Calculated properties

With DFT (PBEsol), we obtain for the lanthanum tungsten oxide La6WO12 [#148] a unit cell volume (hexagonal axes, Z = 3) of 891.9 Å³.
Calculations on HfTiSi2S8 [#119] with r2SCAN+D3(BJ)-ATM yield a unit cell volume of 477.9 Å³, a number of atoms in the cell of 24 and a volume per atom of 19.91 Å³.
Calculations on the Pt-Pd compound Pt3Pd [#139] with DFT (PBEsol) yield a unit cell volume of 119.0 Å³, a number of atoms in the cell of 8 and a volume per atom of 14.88 Å³.
Calculations on Na3LiPu2O6 [C2/m] with r2SCAN+U yield a unit cell volume (24 atoms) of 324.5 Å³ and a volume per atom of 13.52 Å³.
Calculations on MgHg4S5 [I-4] with PET-MAD-S 1.6+D3(BJ) (machine-learned potential) yield a unit cell volume of 500.5 Å³ and a number of formula units Z of 2.
With DFT (r2SCAN), we obtain for InGaNSb [Pmn21] a unit cell volume (8 atoms) of 156.4 Å³.
With DFT (r2SCAN), we obtain for Ti2IrPtCu2Al2 [#115] a unit cell volume of 112.9 Å³, a number of formula units Z of 1 and a volume per atom of 14.11 Å³.
With DFT (PBEsol), we obtain for the calcium hafnium lead oxide CaHfPb2O6 [#216] a unit cell volume of 571.6 Å³ and a number of formula units Z of 4.
Calculations on Ag4SiGeTe6 [#8] with PBE0 yield a unit cell volume of 744.6 Å³ and a number of atoms in the cell of 24.
With DFT (PBE), we obtain for Ta2Os [P-3m1] a unit cell volume of 100.1 Å³ and a number of atoms in the cell of 6.
With DFT (LDA), we obtain for Sc4BiS2 [Pnma] a unit cell volume of 544.9 Å³ and a number of atoms in the cell of 28.
With DFT (r2SCAN), we obtain for Cu3MoO5(SO4) [Pnma] a unit cell volume (56 atoms) of 679.8 Å³.
With DFT (PBEsol), we obtain for BaHfSbP [#8] a unit cell volume of 650.3 Å³ and a number of atoms in the cell of 24.
Calculations on VTe4At [#2] with r2SCAN+rVV10 yield a unit cell volume of 400.0 Å³ and a number of formula units Z of 2.
Calculations on C7H6FN3O4S2 [#1] with SevenNet-l3i5+D3(BJ) (machine-learned potential) yield a unit cell volume (23 atoms) of 246.8 Å³.
With DFT (PBEsol), we obtain for TiGeO4 [#88] a unit cell volume of 225.3 Å³, a number of formula units Z of 4 and a volume per atom of 9.389 Å³.
With EAM (force field), we obtain for the Ti-Mo-Al-Co compound Ti6Mo2AlCo3 [#65] a unit cell volume (24 atoms) of 375.9 Å³.
With DFT (LDA), we obtain for the Fe-Co-Al compound Fe4CoAl5 [#123] a unit cell volume (Z = 1) of 111.1 Å³.
Calculations on HfTiS3Se [#8] with rVV10 (remark: doubtful: it relaxed to a cell whose proportions differ from the given one's by over 8%) yield a unit cell volume (12 atoms) of 264.0 Å³.
With optPBE-vdW, we obtain for the Ca-Cd compound CaCd [#62] a unit cell volume (Z = 4) of 240.3 Å³ and a volume per atom of 30.04 Å³.
With DFT (r2SCAN), we obtain for Sc2Fe5GeB2 [#127] a unit cell volume of 236.2 Å³, a number of formula units Z of 2 and a volume per atom of 11.81 Å³.
With LAK, we obtain for BaMgGa [P4/nmm] a unit cell volume of 190.2 Å³ and a number of formula units Z of 2.
With r2SCAN+rVV10, we obtain for AgAsS [#62] a unit cell volume (12 atoms) of 275.6 Å³.
Calculations on the calcium magnesium oxide CaMg9O10 [#47] with DFT (PBEsol) yield a unit cell volume of 196.4 Å³ and a number of formula units Z of 1.